First-principles data

PtBaRb2O4 [I-4m2] by HSE03 → cell volume V 300.3 Å³, number of atoms in the cell 16, volume per atom 18.77 Å³
monoclinic lithium magnesium orthosilicate (Li<sub>2</sub>MgSiO<sub>4</sub>) [Pc, No. 7] by DFT-PBE → cell volume V (16 atoms) 169.6 Å³
trigonal MgZn<sub>3</sub>S<sub>3</sub>Te [P3m1, No. 156] by DFT (r2SCAN) → cell volume V 180.2 Å³, number of formula units Z 1
monoclinic BaSnP<sub>2</sub>Se<sub>6</sub> [P2<sub>1</sub>, No. 4] by r2SCAN+rVV10 → cell volume V (20 atoms) 550.0 Å³, volume per atom 27.50 Å³
SrAg2O2 [P-3m1] by SCAN → cell volume V 79.19 Å³, number of formula units Z 1
triclinic SrLa<sub>3</sub>CoTi<sub>3</sub>O<sub>12</sub> [P1, No. 1] by DFT (r2SCAN) → cell volume V (Z = 1) 243.2 Å³, volume per atom 12.16 Å³
BaCa3O4 [Pm-3m] by DFT-PBEsol → cell volume V 127.2 Å³, number of atoms in the cell 8
hexagonal silver(I) fluoride (AgF) [P6<sub>3</sub>/mmc, No. 194] by DFT (r2SCAN) → cell volume V (4 atoms) 71.36 Å³
trigonal calcium magnesium phosphide CaMg<sub>2</sub>P<sub>2</sub> [P-3m1, No. 164] by DFT (r2SCAN) → cell volume V (5 atoms) 107.7 Å³
monoclinic BaTi(AsO<sub>4</sub>)<sub>2</sub> [C2/m, No. 12] by r2SCAN+rVV10 → cell volume V 346.8 Å³, number of atoms in the cell 24, volume per atom 14.45 Å³
tetragonal Mn-Fe-Ni compound Mn<sub>4</sub>Fe<sub>4</sub>Ni [I4/mmm, No. 139] by MEAM (force field) → cell volume V 214.4 Å³, number of atoms in the cell 18
trigonal NbTiSSe<sub>3</sub> [P3m1, No. 156] by r2SCAN+D3(BJ) → cell volume V (6 atoms) 128.7 Å³